Na2BaSiTe4 (No. 121) (lattice parameters set to Na2BaSiSe4 values) was studied in HISS, where its theoretical band-gap energy equals 1.69 eV.